We ran r2SCAN shifted to the HSE06 gap + SOC on LaCeAsO2 in I4mm and found that its computed onset above band gap is 0.03 eV, its onset of direct absorption at 10 per μm is 0.73 eV, its direct absorption at 589 nm is 38 per μm and its efficiency of an ideal solar cell 0.5 μm thick by direct absorption is 7.8 %.

We ran r2SCAN+U shifted to the HSE06 gap on Li3Ni3IO8 in R-3m and found that its computed onset above band gap is 0.91 eV, its onset of direct absorption at 10 per μm is 5.23 eV, its direct absorption at 589 nm is 0.00 per μm and its efficiency of an ideal solar cell 0.5 μm thick by direct absorption is 1.6 %.

When Cs3Sn2I2Br5 in I4/mmm is calculated with r2SCAN+rVV10 shifted to the HSE06 gap, the computed onset above band gap is 0.00 eV, the onset of direct absorption at 10 per μm is 2.07 eV, the direct absorption at 589 nm is 11 per μm and the efficiency of an ideal solar cell 0.5 μm thick by direct absorption is 33.2 %.

We ran r2SCAN+rVV10 shifted to the HSE06 gap on Ba2FeS3 in Pnma and found that its computed onset above band gap is 0.02 eV, its onset of direct absorption at 10 per μm is 2.64 eV, its direct absorption at 589 nm is 0.00 per μm and its efficiency of an ideal solar cell 0.5 μm thick by direct absorption is 12.0 %.

We ran r2SCAN+rVV10 shifted to the HSE06 gap on Cs2NbSeS2 in C2/m and found that its computed onset above band gap is 0.27 eV, its onset of direct absorption at 10 per μm is 3.49 eV, its direct absorption at 589 nm is 1.3 per μm and its efficiency of an ideal solar cell 0.5 μm thick by direct absorption is 13.1 %.

We ran r2SCAN shifted to the HSE06 gap on Zr2Ni2GaSb in I-42d and found that its computed onset above band gap is 0.14 eV, its onset of direct absorption at 10 per μm is 1.35 eV, its direct absorption at 589 nm is 44 per μm and its efficiency of an ideal solar cell 0.5 μm thick by direct absorption is 20.7 %.

When KInSnCl4 in I4mm is calculated with r2SCAN+rVV10 shifted to the HSE06 gap, the computed onset above band gap is 0.00 eV, the direct absorption at 589 nm is 0.00 per μm and the efficiency of an ideal solar cell 0.5 μm thick by direct absorption is 19.7 %.

When Fr2YbBr4 in I4/mmm is calculated with r2SCAN+rVV10 shifted to the HSE06 gap, the computed onset above band gap is 0.77 eV, the onset of direct absorption at 10 per μm is 4.13 eV, the direct absorption at 589 nm is 0.00 per μm and the efficiency of an ideal solar cell 0.5 μm thick by direct absorption is 5.6 %.

When Cs2KPtO2 in Pnnm is calculated with r2SCAN+rVV10 shifted to the HSE06 gap, the computed onset above band gap is 0.04 eV, the onset of direct absorption at 10 per μm is 1.47 eV, the direct absorption at 589 nm is 0.00 per μm and the efficiency of an ideal solar cell 0.5 μm thick by direct absorption is 13.2 %.

We ran r2SCAN+rVV10 shifted to the HSE06 gap on CsRbSn2Bi2 in P3m1 and found that its computed onset above band gap is 0.10 eV, its onset of direct absorption at 10 per μm is 1.38 eV, its direct absorption at 589 nm is 32 per μm and its efficiency of an ideal solar cell 0.5 μm thick by direct absorption is 1.3 %.

We ran r2SCAN+rVV10 shifted to the HSE06 gap on La6RuBr10 in P-1 and found that its computed onset above band gap is 0.08 eV, its onset of direct absorption at 10 per μm is 1.04 eV, its direct absorption at 589 nm is 8.0 per μm and its efficiency of an ideal solar cell 0.5 μm thick by direct absorption is 22.1 %.

We ran r2SCAN shifted to the HSE06 gap on silver chromium diselenide (AgCrSe2) in R-3m and found that its computed onset above band gap is 0.63 eV, its onset of direct absorption at 10 per μm is 2.11 eV, its direct absorption at 589 nm is 9.9 per μm and its efficiency of an ideal solar cell 0.5 μm thick by direct absorption is 15.2 %.

When BaPdS2 in Cmcm is calculated with r2SCAN+rVV10 shifted to the HSE06 gap, the computed onset above band gap is 0.68 eV, the onset of direct absorption at 10 per μm is 2.64 eV, the direct absorption at 589 nm is 2.0 per μm and the efficiency of an ideal solar cell 0.5 μm thick by direct absorption is 17.7 %.

We ran r2SCAN+rVV10 shifted to the HSE06 gap on In2USnCl8 in P-1 and found that its computed onset above band gap is 0.11 eV, its onset of direct absorption at 10 per μm is 4.54 eV, its direct absorption at 589 nm is 0.00 per μm and its efficiency of an ideal solar cell 0.5 μm thick by direct absorption is 8.1 %.

When silver sulfide (Ag2S) in P4/nmm is calculated with r2SCAN shifted to the HSE06 gap, the computed onset above band gap is 1.16 eV, the onset of direct absorption at 10 per μm is 2.57 eV, the direct absorption at 589 nm is 0.00 per μm and the efficiency of an ideal solar cell 0.5 μm thick by direct absorption is 6.4 %.

When SrAg2GeSe2S2 in C2 is calculated with r2SCAN shifted to the HSE06 gap, the computed onset above band gap is 1.32 eV, the onset of direct absorption at 10 per μm is 3.13 eV, the direct absorption at 589 nm is 0.42 per μm and the efficiency of an ideal solar cell 0.5 μm thick by direct absorption is 9.0 %.